Computed values

## Ru4PbSi3 (space group R3)
PBEsol results
cell volume (hexagonal axes): 345.6 Å³
number of formula units Z: 3

## zinc-blende InP (space group F-43m)
PBE results
cell volume: 210.3 Å³
number of formula units Z: 4
volume per atom: 26.29 Å³

## bcc Cu
TM results
cell volume (2 atoms): 22.73 Å³

## Ag₃As (space group Pm-3m, No. 221)
SCAN results
cell volume (4 atoms): 68.75 Å³

## MgTi6TaN8 (space group Fm-3m)
revTPSS results
cell volume: 618.2 Å³
number of formula units Z: 4

## Rb₂ZnGeTe₄ (space group I-42m, No. 121)
PBEsol results
cell volume (Z = 2): 524.9 Å³

## delta-Ni2Al3 (space group P-3m1)
r²SCAN results
cell volume (5 atoms): 67.60 Å³

## ScSbTe (space group P4/nmm, No. 129)
PBEsol results
cell volume (6 atoms): 147.2 Å³
volume per atom: 24.53 Å³

## Fe₄CuAl₅ (space group P4/m, No. 83)
r²SCAN results
cell volume (10 atoms): 125.7 Å³

## K₂CdP₂O₇ (space group C2, No. 5)
r²SCAN results
cell volume (Z = 2): 363.4 Å³

## Eu₂Zn₄Si₃Ge (space group Amm2, No. 38)
HSE06 results
cell volume: 382.6 Å³
number of formula units Z: 2
volume per atom: 19.13 Å³

## Y₂Rh₅P₂ (space group P4/mmm, No. 123)
r2SCAN+rVV10 results
cell volume (9 atoms): 142.7 Å³

## CrFe₂Ni₉ (space group P4/mmm, No. 123)
r²SCAN results
remark: doubtful
cell volume: 131.4 Å³
number of atoms in the cell: 12
volume per atom: 10.95 Å³

## Ni₂AgSn₄ (space group C2/m, No. 12)
r²SCAN results
cell volume: 278.2 Å³
number of formula units Z: 2

## ZrRhIr₂Au₂ (space group C2/m, No. 12)
LDA results
cell volume (48 atoms): 740.2 Å³

## ZrPdCuTl (space group F-43m)
PBEsol results
cell volume (Z = 4): 273.0 Å³

## Ru₃ZnGaAl₃ (space group P4mm, No. 99)
r²SCAN results
cell volume (Z = 1): 109.1 Å³

## BaMgF₄ (space group Pmn2₁, No. 31)
PET-MAD-S 1.6 (machine-learned potential) results
remark: doubtful: it relaxed to a cell whose proportions differ from the given one's by over 8%
cell volume: 171.2 Å³
number of atoms in the cell: 12

## Ba₃Ga₂Ge₂ (space group Immm, No. 71)
PBEsol results
cell volume (14 atoms): 424.5 Å³

## RbFeSe₂ (space group C2/c, No. 15)
GAM results
cell volume: 514.3 Å³
number of formula units Z: 4
volume per atom: 32.15 Å³

## In2GaAlS6 (space group R3)
SevenNet-0 (machine-learned potential) results
cell volume (hexagonal axes): 611.7 Å³
number of formula units Z: 3
volume per atom: 20.39 Å³

## Zn3HgS3Te (space group Pmm2)
r2SCAN+SOC results
cell volume: 184.1 Å³
number of atoms in the cell: 8
volume per atom: 23.01 Å³

## bcc Nb
LDA results
cell volume: 34.00 Å³
number of atoms in the cell: 2
volume per atom: 17.00 Å³

## Ag₆CuPt₇ (space group Amm2, No. 38)
EAM (force field) results
cell volume: 431.5 Å³
number of formula units Z: 2

## BaSr2CaSb2O (space group I4mm)
MACE-MPA-0 (machine-learned potential) results
cell volume (14 atoms): 439.3 Å³

## NaNbON (space group Pbcm, No. 57)
r²SCAN results
cell volume: 217.9 Å³
number of formula units Z: 4

## Na₂SiO₃ (space group Cmc2₁, No. 36)
MACE-MPA-0 (machine-learned potential) results
cell volume (24 atoms): 320.5 Å³

## GaAl₂B₂P₅ (space group Imm2, No. 44)
PBEsol results
cell volume (20 atoms): 329.7 Å³

## Ba2GeSe4 (space group P21/m)
r²SCAN results
cell volume (Z = 2): 441.4 Å³

## Sr3CoO5 (space group P63)
r²SCAN results
cell volume: 279.5 Å³
number of atoms in the cell: 18

## ZrTiPt2Pd4 (space group P4/mmm)
HSE06 results
cell volume (8 atoms): 122.8 Å³

## TlVS₃ (space group Cmc2₁, No. 36)
r2SCAN+rVV10 results
cell volume: 438.2 Å³
number of atoms in the cell: 20